With r2SCAN meta-GGA, we obtain for MgHf$_2$In (P4/mmm) a formation energy of -0.10 eV per atom.

Calculations on TaTcIrGa (F-43m) with r2SCAN meta-GGA yield a theoretical band gap with spin-orbit coupling of 0.00 eV.

Calculations on (H$_3$O)LiSO$_4$ (Pna2$_1$) with r2SCAN meta-GGA yield a mean phonon frequency (Li) of 387 cm-1, a mean phonon frequency (H) of 1610 cm-1, a mean phonon frequency (S) of 683 cm-1 and a mean phonon frequency (O) of 494 cm-1.

With r2SCAN meta-GGA, we obtain for Sc2ZrNi4Ge2Si2 (Immm) an electrons per atom (filled shells, Sc 3d) of 2.0, a band centre from the Fermi level (filled shells, Sc 3d) of -2.37 eV, an electrons per atom (filled shells, Zr 4d) of 3.2, a band centre from the Fermi level (filled shells, Zr 4d) of -2.44 eV, an electrons per atom (filled shells, Ni 3d) of 8.9 and a band centre from the Fermi level (filled shells, Ni 3d) of -2.25 eV.